{"formula": "Mo-Al compound Mo2Al", "sg": "#164", "xc": "hybrid DFT (HSE06)", "density of states within about 0.4 eV of the Fermi level [states/eV per atom]": 0.389}
{"formula": "Li-Pd-Au compound LiPdAu", "sg": "#74", "case": "(1,1) superlattice", "xc": "hybrid DFT (HSE06)", "density of states within about 0.4 eV of the Fermi level [states/eV per atom]": 0.252}